Computed values

We ran DFT (PBEsol) on B2 CoGa (space group Pm-3m) and found that its ρ(300 K) is 7.5 micro-ohm cm.